DFT results

MnNiF4 (space group Cmmm) | DFT-PBEsol (remark: not the ground state) | magnetic moment 6.94 μB/formula unit
orthorhombic La<sub>5</sub>Si<sub>2</sub>As<sub>2</sub> (space group Cmce) | r²SCAN+rVV10 | magnetic moment 1.14 μB/formula unit
orthorhombic sulphur monoxide (space group P2<sub>1</sub>2<sub>1</sub>2<sub>1</sub>) | r²SCAN+rVV10 | magnetic moment 0.00 μB/formula unit
orthorhombic TiZr<sub>3</sub>B<sub>8</sub> (space group Fmmm) | DFT-r2SCAN | magnetic moment 0.00 μB/formula unit
rhombohedral W<sub>3</sub>TaKO<sub>12</sub> (space group R-3) | DFT-HSE06 | magnetic moment 0.00 μB/formula unit
SmTiO2N (space group Pmn21) | DFT-r2SCAN (remark: 4f moments left out) | magnetic moment 0.00 μB/formula unit
tetragonal MgNaAs (space group P4/nmm) | r²SCAN+rVV10 | magnetic moment 0.00 μB/formula unit
triclinic CuNiO<sub>5</sub>S (space group P-1) | r²SCAN+U | magnetic moment 1.00 μB/formula unit